Calculated properties

MS0 gives cubic Ti4Ni3PtGe4 (titanium nickel platinum germanide) (P-43m, #215) an energy of mixing from TiPtGe and TiNiGe in the F-43m structure of 20.64 meV/atom.